Calculated properties

Crystal; Symmetry; Theory; Remark; Result
K4CoNi3F12; Im-3m, no. 229; DFT-r2SCAN; another spin order may be lower; total spin moment per formula unit 1.0 μB
B20 MnSi; -; DFT (LDA); -; total magnetic moment per formula unit 1.01 μB
MnFeO2; I41/amd, no. 141; LDA (VWN); another spin order may be lower; magnetic moment per formula unit 8.41 μB
PaIr2P2; P-3m1, no. 164; DFT-r2SCAN; -; net magnetic moment per f.u. 0.00 μB